Calculated properties

r2SCAN gives orthorhombic SrMgZn₂Ga (Imm2) a partial DOS of Sr 4d states at E_F per eV and Sr atom of 0.78, a partial DOS of Zn 3d states at E_F per eV and Zn atom of 0.010, a partial DOS of Ga 4s states at E_F per eV and Ga atom of 0.036 and a partial DOS of Ga 4p states at E_F per eV and Ga atom of 0.86. r2SCAN predicts that hexagonal Ti₆NiAl₂ (P6̄2m) has a partial DOS of Ti 3d states at E_F per eV and Ti atom of 1.16, a partial DOS of Ni 3d states at E_F per eV and Ni atom of 0.30 and a partial DOS of Al 3p states at E_F per eV and Al atom of 0.25. r2SCAN predicts that cubic CuSb₂S₄ (Fd3̄m) has a partial DOS of Cu 3d states at E_F per eV and Cu atom of 0.21, a partial DOS of Sb 5s states at E_F per eV and Sb atom of 0.20, a partial DOS of Sb 5p states at E_F per eV and Sb atom of 0.029 and a partial DOS of S 3p states at E_F per eV and S atom of 0.36. r2SCAN gives monoclinic PtCu₆Zn₂ (C2/m) a partial DOS of Pt 5d states at E_F per eV and Pt atom of 0.22, a partial DOS of Cu 3d states at E_F per eV and Cu atom of 0.090 and a partial DOS of Zn 3d states at E_F per eV and Zn atom of 0.008. r2SCAN gives orthorhombic SrRh (Pnma) a partial DOS of Sr 4d states at E_F per eV and Sr atom of 0.17 and a partial DOS of Rh 4d states at E_F per eV and Rh atom of 0.59. r2SCAN predicts that hexagonal LaPt₄Cu (P6̄m2) has a partial DOS of La 5d states at E_F per eV and La atom of 0.31, a partial DOS of La 4f states at E_F per eV and La atom of 0.047, a partial DOS of Pt 5d states at E_F per eV and Pt atom of 0.93 and a partial DOS of Cu 3d states at E_F per eV and Cu atom of 0.30. r2SCAN predicts that orthorhombic TaRhB₂ (Pnma) has a partial DOS of Ta 5d states at E_F per eV and Ta atom of 0.65, a partial DOS of Rh 4d states at E_F per eV and Rh atom of 0.75 and a partial DOS of B 2p states at E_F per eV and B atom of 0.17. r2SCAN predicts that orthorhombic Y₃Co₂ (Pnnm) has a partial DOS of Y 4d states at E_F per eV and Y atom of 0.60 and a partial DOS of Co 3d states at E_F per eV and Co atom of 0.44. r2SCAN gives orthorhombic Fe₃Ni₃Ga₂ (Pmmm) a partial DOS of Fe 3d states at E_F per eV and Fe atom of 0.50, a partial DOS of Ni 3d states at E_F per eV and Ni atom of 0.44, a partial DOS of Ga 4s states at E_F per eV and Ga atom of 0.036 and a partial DOS of Ga 4p states at E_F per eV and Ga atom of 0.21. r2SCAN gives tetragonal MgRhPtSn (I4̄m2) a partial DOS of Rh 4d states at E_F per eV and Rh atom of 0.36, a partial DOS of Pt 5d states at E_F per eV and Pt atom of 0.17, a partial DOS of Sn 5s states at E_F per eV and Sn atom of 0.045 and a partial DOS of Sn 5p states at E_F per eV and Sn atom of 0.29. r2SCAN gives monoclinic Hf₂TiNiPd₃As₄ (Pm) a partial DOS of Hf 5d states at E_F per eV and Hf atom of 0.14, a partial DOS of Ti 3d states at E_F per eV and Ti atom of 0.38, a partial DOS of Ni 3d states at E_F per eV and Ni atom of 0.14, a partial DOS of Pd 4d states at E_F per eV and Pd atom of 0.052, a partial DOS of As 4s states at E_F per eV and As atom of 0.003 and a partial DOS of As 4p states at E_F per eV and As atom of 0.059. r2SCAN gives YCu4Ge2 (Cmmm) a partial DOS of Y 4d states at E_F per eV and Y atom of 0.47, a partial DOS of Cu 3d states at E_F per eV and Cu atom of 0.093, a partial DOS of Ge 4s states at E_F per eV and Ge atom of 0.040 and a partial DOS of Ge 4p states at E_F per eV and Ge atom of 0.26. r2SCAN predicts that monoclinic Ca₂GaSnN (P2₁/m) has a partial DOS of Ca 3d states at E_F per eV and Ca atom of 0.081, a partial DOS of Ga 4s states at E_F per eV and Ga atom of 0.010, a partial DOS of Ga 4p states at E_F per eV and Ga atom of 0.15, a partial DOS of Sn 5s states at E_F per eV and Sn atom of 0.001, a partial DOS of Sn 5p states at E_F per eV and Sn atom of 0.069 and a partial DOS of N 2p states at E_F per eV and N atom of 0.034. r2SCAN predicts that Pt5Ge (P-1) has a partial DOS of Pt 5d states at E_F per eV and Pt atom of 0.79, a partial DOS of Ge 4s states at E_F per eV and Ge atom of 0.14 and a partial DOS of Ge 4p states at E_F per eV and Ge atom of 0.17. r2SCAN gives CoPt (Cm) a partial DOS of Co 3d states at E_F per eV and Co atom of 0.89 and a partial DOS of Pt 5d states at E_F per eV and Pt atom of 0.36. r2SCAN gives Ta6PtIn (Pm-3) a partial DOS of Ta 5d states at E_F per eV and Ta atom of 1.43, a partial DOS of Pt 5d states at E_F per eV and Pt atom of 0.60, a partial DOS of In 5s states at E_F per eV and In atom of 0.044 and a partial DOS of In 5p states at E_F per eV and In atom of 0.22. r2SCAN gives tetragonal LaHfCu (P4/nmm) a partial DOS of La 5d states at E_F per eV and La atom of 1.23, a partial DOS of La 4f states at E_F per eV and La atom of 0.13, a partial DOS of Hf 5d states at E_F per eV and Hf atom of 0.67 and a partial DOS of Cu 3d states at E_F per eV and Cu atom of 0.10. r2SCAN predicts that ScW2Mo8 (C2/m) has a partial DOS of Sc 3d states at E_F per eV and Sc atom of 0.35, a partial DOS of W 5d states at E_F per eV and W atom of 0.34 and a partial DOS of Mo 4d states at E_F per eV and Mo atom of 0.44. r2SCAN gives hexagonal YNiAs (P6̄m2) a partial DOS of Y 4d states at E_F per eV and Y atom of 0.60, a partial DOS of Ni 3d states at E_F per eV and Ni atom of 0.46, a partial DOS of As 4s states at E_F per eV and As atom of 0.009 and a partial DOS of As 4p states at E_F per eV and As atom of 0.21. r2SCAN predicts that cubic ScHfFe₄ (F4̄3m) has a partial DOS of Sc 3d states at E_F per eV and Sc atom of 0.18, a partial DOS of Hf 5d states at E_F per eV and Hf atom of 0.27 and a partial DOS of Fe 3d states at E_F per eV and Fe atom of 0.28. r2SCAN gives trigonal TaWC (P3m1) a partial DOS of Ta 5d states at E_F per eV and Ta atom of 0.39, a partial DOS of W 5d states at E_F per eV and W atom of 0.50 and a partial DOS of C 2p states at E_F per eV and C atom of 0.057. r2SCAN gives tetragonal YMg₈Cu₄ (I4/mmm) a partial DOS of Y 4d states at E_F per eV and Y atom of 1.86 and a partial DOS of Cu 3d states at E_F per eV and Cu atom of 0.082. r2SCAN predicts that rhombohedral Y₃Pt₈Zn (R3m) has a partial DOS of Y 4d states at E_F per eV and Y atom of 0.44, a partial DOS of Pt 5d states at E_F per eV and Pt atom of 0.34 and a partial DOS of Zn 3d states at E_F per eV and Zn atom of 0.004. r2SCAN predicts that hexagonal Nd₂RhSi₃ (P6/mmm) has a partial DOS of Nd 5d states at E_F per eV and Nd atom of 0.50, a partial DOS of Rh 4d states at E_F per eV and Rh atom of 0.38 and a partial DOS of Si 3p states at E_F per eV and Si atom of 0.24. r2SCAN predicts that rhombohedral LaRuPd₂Al₄ (R3̄m) has a partial DOS of La 5d states at E_F per eV and La atom of 0.95, a partial DOS of La 4f states at E_F per eV and La atom of 0.14, a partial DOS of Ru 4d states at E_F per eV and Ru atom of 0.51, a partial DOS of Pd 4d states at E_F per eV and Pd atom of 0.19 and a partial DOS of Al 3p states at E_F per eV and Al atom of 0.31. r2SCAN gives CuAu6Ga2 (C2/m) a partial DOS of Cu 3d states at E_F per eV and Cu atom of 0.096, a partial DOS of Au 5d states at E_F per eV and Au atom of 0.093, a partial DOS of Ga 4s states at E_F per eV and Ga atom of 0.15 and a partial DOS of Ga 4p states at E_F per eV and Ga atom of 0.35. r2SCAN predicts that tetragonal TaNiPdPt (I4̄m2) has a partial DOS of Ta 5d states at E_F per eV and Ta atom of 0.49, a partial DOS of Ni 3d states at E_F per eV and Ni atom of 0.48, a partial DOS of Pd 4d states at E_F per eV and Pd atom of 0.11 and a partial DOS of Pt 5d states at E_F per eV and Pt atom of 0.13. r2SCAN predicts that tetragonal NbIr₂Zn (I4/mmm) has a partial DOS of Nb 4d states at E_F per eV and Nb atom of 0.42, a partial DOS of Ir 5d states at E_F per eV and Ir atom of 0.27 and a partial DOS of Zn 3d states at E_F per eV and Zn atom of 0.011. r2SCAN gives Y2Rh3Ir3B4 (P2/m) a partial DOS of Y 4d states at E_F per eV and Y atom of 0.27, a partial DOS of Rh 4d states at E_F per eV and Rh atom of 0.38, a partial DOS of Ir 5d states at E_F per eV and Ir atom of 0.39 and a partial DOS of B 2p states at E_F per eV and B atom of 0.17. r2SCAN predicts that tetragonal Hf₆InSn (P4/mmm) has a partial DOS of Hf 5d states at E_F per eV and Hf atom of 0.67, a partial DOS of In 5s states at E_F per eV and In atom of 0.017, a partial DOS of In 5p states at E_F per eV and In atom of 0.44, a partial DOS of Sn 5s states at E_F per eV and Sn atom of 0.014 and a partial DOS of Sn 5p states at E_F per eV and Sn atom of 0.39. r2SCAN predicts that Sc2Ir5InSi2 (P4/mbm) has a partial DOS of Sc 3d states at E_F per eV and Sc atom of 0.29, a partial DOS of Ir 5d states at E_F per eV and Ir atom of 0.22, a partial DOS of In 5s states at E_F per eV and In atom of 0.036, a partial DOS of In 5p states at E_F per eV and In atom of 0.094 and a partial DOS of Si 3p states at E_F per eV and Si atom of 0.12. r2SCAN gives orthorhombic Ca₄ZnAl₃ (Pmm2) a partial DOS of Ca 3d states at E_F per eV and Ca atom of 0.42, a partial DOS of Zn 3d states at E_F per eV and Zn atom of 0.006 and a partial DOS of Al 3p states at E_F per eV and Al atom of 0.48.